Computed values

At the r2SCAN level, Ba2LaAg6 (P6/mmm, No. 191) shows an electrons per atom (filled shells, Ba 5p) of 6.0, a band centre from the Fermi level (filled shells, Ba 5p) of -14.06 eV, an electrons per atom (filled shells, La 5d) of 2.2, a band centre from the Fermi level (filled shells, La 5d) of -1.99 eV, an electrons per atom (filled shells, La 4f) of 0.1 and a band centre from the Fermi level (filled shells, La 4f) of -1.76 eV. According to r²SCAN+rVV10, HfP2O6F2 (P-3m1) has an energy above hull of 0.0 meV/atom, a cohesive energy of 5.98 eV/atom, a density of 4.26 g/cm³ and a formation energy with spin-orbit coupling of -3.006 eV/atom.